Computed values

With r²SCAN+rVV10, we obtain for Pm-3m BaNbO3(100) on Fm-3m PbS(100) a shortest distance across of 2.59 Å. Calculations on a film of cubic PdCu<sub>3</sub> (100) on tetragonal copper zinc germanium selenide (001) with r²SCAN+rVV10 yield a shortest distance across of 2.44 Å and an interface dipole of 0.39 eV. With r²SCAN+rVV10, we obtain for a film of tetragonal tin (110) on rhombohedral molybdenum disulfide (0001) a shortest distance across of 3.24 Å and an interface dipole of -0.41 eV. Calculations on a film of rhombohedral Ba<sub>2</sub>BiSbO<sub>6</sub> (01-12) on tetragonal lead tetrafluoride (001) with r²SCAN+rVV10 yield a shortest distance across of 2.10 Å.